DFT results

| compound | space group | method | result |
|---|---|---|---|
| SnGe4S3Te2 | R3m | GGA-PBEsol | conventional cell volume (hexagonal axes, 30 atoms) 686.2 Å³ |
| ZnRh3Ca2Ge4 | No. 115 | r²SCAN | conventional cell volume 181.0 Å³; number of formula units Z 1; volume per atom 18.10 Å³ |
| FeCrGe | No. 129 | r²SCAN | conventional cell volume 85.50 Å³; number of atoms in the cell 6 |
| In6Te5S | No. 8 | rVV10 | conventional cell volume 859.4 Å³; number of formula units Z 2 |
| Ba2BiSbO6 | R-3 | GAM | conventional cell volume (hexagonal axes) 489.2 Å³; number of formula units Z 3 |
| Bi2In2Se5 | No. 164 | r2SCAN+D3(BJ) | conventional cell volume (Z = 1) 243.9 Å³ |
| Mg2Pb2STe2Se | No. 38 | HSE | conventional cell volume 469.5 Å³; number of formula units Z 2; volume per atom 29.35 Å³ |
| AcTe | Fm-3m | GGA-PBEsol | conventional cell volume 287.5 Å³; number of atoms in the cell 8 |
| BaHOBr | P63mc | MACE-MPA-0 (machine-learned potential) | conventional cell volume (8 atoms) 196.7 Å³; volume per atom 24.58 Å³ |
| Sc3NiRh2 | P4/mmm | r²SCAN | conventional cell volume 97.50 Å³; number of atoms in the cell 6; volume per atom 16.25 Å³ |
| InScTe2 | No. 194 | HSE | conventional cell volume (8 atoms) 247.4 Å³ |
| MgP4 | No. 14 | TPSS | conventional cell volume 197.4 Å³; number of formula units Z 2 |
| BAs | No. 194 | LDA | conventional cell volume (4 atoms) 70.51 Å³ |
| AlHf3P | No. 63 | MACE-MPA-0 (machine-learned potential) | conventional cell volume 391.4 Å³; number of atoms in the cell 20; volume per atom 19.57 Å³ |
| W2NbGe2Si4 | No. 42 | HSE | conventional cell volume 512.5 Å³; number of formula units Z 4; volume per atom 14.24 Å³ |
| AgV6Se8 | No. 148 | r²SCAN | conventional cell volume (hexagonal axes) 864.7 Å³; number of formula units Z 3 |
| BiCu5Y2 | No. 25 | r²SCAN | conventional cell volume 1506 Å³; number of atoms in the cell 80 |
| TlSe | No. 216 | PET-OMat-S (machine-learned potential) | conventional cell volume (Z = 4) 306.2 Å³; volume per atom 38.27 Å³ |
| Pd3BaSi5 | No. 8 | r²SCAN | conventional cell volume (Z = 2) 336.2 Å³ |
| Na2CdSiS3Te | Cm | PET-MAD-S 1.6 (machine-learned potential) | conventional cell volume 404.2 Å³; number of formula units Z 2 |
| Sc3SeTeS | No. 15 | PET-OMAD-S (machine-learned potential) | conventional cell volume 486.2 Å³; number of atoms in the cell 24 |
| TaSc4N5 | No. 12 | r2SCAN+rVV10 | conventional cell volume (Z = 2) 220.2 Å³; volume per atom 11.01 Å³ |
| TaTiC | No. 11 | r²SCAN | conventional cell volume 80.84 Å³; number of formula units Z 2 |
| AlOs5Ti4 | No. 123 | r²SCAN | conventional cell volume 144.0 Å³; number of atoms in the cell 10 |